Simulation summary

Formula	Space group	Functional	Result	expt.
HoMn$_2$O$_5$	Pbam	r2SCAN+U	m$_e$* 4.50 m0	-
lithium arsenide	P6$_3$/mmc	r2SCAN+U+rVV10	formation energy from the elements -0.8 eV atom⁻¹	formation enthalpy = -340 kJ/mol